At the r2SCAN meta-GGA level, Bi₂Pd₈Zr (P1̄, No. 2) shows an energy of formation of -0.39 eV/atom.

At the r2SCAN + spin-orbit coupling level, hole transport in InMg₂AgS₄ (I4̄2m, No. 121) shows a Seebeck coefficient at 600 K (doping 1e+18 per cm³) of 792 μV/K, a Seebeck coefficient at 600 K (doping 1e+19 per cm³) of 594 μV/K, a Seebeck coefficient at 600 K (doping 1e+20 per cm³) of 397 μV/K and a Seebeck coefficient at 600 K (doping 1e+21 per cm³) of 207 μV/K.

According to r2SCAN meta-GGA, NbMgSc₂C (P4/mmm, No. 123) has an interband ε2 (3 eV) of 14 and an interband ε2 (5 eV) of 8.2.

According to PET-OMAD-S (machine-learned potential), HgZn3Se3Te (Imm2) has a shear modulus (Hill average) of 22.00 GPa, a Young's modulus (Hill average) of 58.27 GPa, a Poisson's ratio (Hill average) of 0.324, a longitudinal speed of sound in a polycrystal of 3.674 km/s, a transverse speed of sound in a polycrystal of 1.875 km/s and an elastic Debye temperature of 213.2 K.